DFT results

rhombohedral Ag3Co3O4 (space group R-3m, #166) by PBEsol (remark: not the ground state) → total magnetic moment 5.93 μB/formula unit
tetragonal Tl2RaGePo4 (space group P-42_1c, #114) by r2SCAN → total magnetic moment 0.00 μB/formula unit
CuAgSe4O10 (space group P-1) by PBEsol+SOC → total magnetic moment 0.00 μB/formula unit
tetragonal Fe4Hg3O6F6 (space group I-42m, #121) by PBE+U → total magnetic moment 0.00 μB/formula unit
triclinic Sc8La8SbAsSe12S8Br2 (space group P1, #1) by r2SCAN → total magnetic moment 0.00 μB/formula unit
cubic TcNiBa2O6 (space group Fm-3m, #225) by HSE06 → total magnetic moment 0.00 μB/formula unit
cubic AgNi3 (space group Fm-3m, #225) by PBEsol (remark: another spin order may be lower) → total magnetic moment 1.59 μB/formula unit
orthorhombic PtCo5Fe4 (space group Cmmm, #65) by LDA (remark: another spin order may be lower) → total magnetic moment 19.15 μB/formula unit
monoclinic Zr4N2H (space group C2/m, #12) by r2SCAN → total magnetic moment 0.00 μB/formula unit
Mn3Co6Ge2Te (space group Immm) by r2SCAN → total magnetic moment 17.00 μB/formula unit
Ti3SnO8 (space group Pm) by B3LYP → total magnetic moment 0.00 μB/formula unit
rhombohedral RuNaF6 (space group R-3, #148) by BLYP (remark: other calculations of this phase find no net moment) → total magnetic moment 3.00 μB/formula unit
MgSnP2 (space group I-42d) by r2SCAN+rVV10 → total magnetic moment 0.00 μB/formula unit
Mo4Be3B5 (space group P63/mmc) by LDA → total magnetic moment 0.00 μB/formula unit
tetragonal AlFeCo2 (space group P4/mmm, #123) by r2SCAN → total magnetic moment 5.15 μB/formula unit
cubic PtHo (space group Pm-3m, #221) by PBE (remark: 4f moments left out) → total magnetic moment 0.00 μB/formula unit
cubic Fe4LaSb12 (space group Im-3, #204) by BEEF-vdW → total magnetic moment 0.98 μB/formula unit
tetragonal RhSr2H5 (space group P4/nmm, #129) by r2SCAN+rVV10 → total magnetic moment 0.00 μB/formula unit
ZrTiW2N5 (space group R3m) by r2SCAN → total magnetic moment 0.00 μB/formula unit
TiIrCoRu (space group F-43m) by WC (remark: another spin order may be lower) → total magnetic moment 3.22 μB/formula unit
double perovskite Ba2NiMoO6 (space group Fm-3m) by PBEsol (remark: other calculations of this phase find no net moment) → total magnetic moment 2.0 μB/formula unit
cubic PtCo4Mo (space group F-43m, #216) by r2SCAN (remark: doubtful) → total magnetic moment 6.33 μB/formula unit
rhombohedral SnPt2Li6 (space group R-3m, #166) by r2SCAN → total magnetic moment 0.00 μB/formula unit
hexagonal PtRbCs (space group P6_3/mmc, #194) by PBE → total magnetic moment 0.00 μB/formula unit
trigonal Mo2CClF (space group P3m1, #156) by vdW-DF-cx → total magnetic moment 0.00 μB/formula unit
orthorhombic OsLaO3 (space group Pnma, #62) by r2SCAN (remark: the magnetic order is undecided) → total magnetic moment 0.98 μB/formula unit
hexagonal Ni5Pa (space group P6/mmm, #191) by r2SCAN (remark: the magnetic order is undecided) → total magnetic moment 0.74 μB/formula unit
rhombohedral SmKSe2 (space group R-3m, #166) by PBEsol+SOC (remark: other calculations of this phase find no net moment) → total magnetic moment 4.97 μB/formula unit
tetragonal Au3Li2Er (space group P4/mmm, #123) by PBEsol (remark: not the ground state; doubtful: a reported test of magnetic order or of stability may not show what is said of it) → total magnetic moment 2.40 μB/formula unit
CeIrGe3 (space group I4mm) by HISS (remark: other calculations of this phase find no net moment) → total magnetic moment 0.98 μB/formula unit
monoclinic La7O16 (space group C2/m, #12) by r2SCAN (remark: the magnetic order is undecided) → total magnetic moment 1.00 μB/formula unit
rhombohedral NiNa2O2 (space group R-3m, #166) by HSE06 (remark: doubtful: it relaxed to a cell whose proportions differ from the given one's by over 8%; another spin order may be lower) → total magnetic moment 2.00 μB/formula unit